{"compound": "CsKLi2Se2 (cesium potassium lithium selenide)", "space_group": "P4mm, no. 99", "method": "DFT-PBEsol", "unit cell volume [Å³]": 159.5, "number of formula units Z": 1, "volume per atom [Å³]": 26.59}
{"compound": "Ni4HfZrSi4 (nickel hafnium zirconium silicide)", "space_group": "Cmmm, no. 65", "method": "optB88-vdW", "conventional cell volume [Å³]": 277.0, "number of atoms in the cell": 20}
{"compound": "CdZnS2 (cadmium zinc sulfide)", "space_group": "P3m1, no. 156", "method": "rev-vdW-DF2", "unit-cell volume [Å³]": 91.59, "number of formula units Z": 1}
{"compound": "MnCoB2 (manganese cobalt boride)", "space_group": "Pmc21, no. 26", "method": "DFT-r2SCAN", "unit cell volume (Z = 2) [Å³]": 64.16}
{"compound": "B2Ba3N4", "space_group": "P212121, no. 19", "method": "PET-OMat-S (machine-learned potential)", "volume of the unit cell [Å³]": 714.6, "number of atoms in the cell": 36}
{"compound": "rhombohedral F3Ti", "method": "DFT-r2SCAN", "unit cell volume (hexagonal axes, 24 atoms) [Å³]": 337.7, "volume per atom [Å³]": 14.07}
{"compound": "Li2ZnCl4 (lithium zinc chloride)", "space_group": "Pmn21, no. 31", "method": "r2SCAN+rVV10", "unit cell volume (Z = 2) [Å³]": 311.9}
{"compound": "LaMo2C2 (lanthanum molybdenum carbide)", "space_group": "I4/mmm, no. 139", "method": "MACE-MPA-0 (machine-learned potential)", "remark": "doubtful: it relaxed to a cell whose proportions differ from the given one's by over 8%", "unit cell volume (Z = 2) [Å³]": 158.5}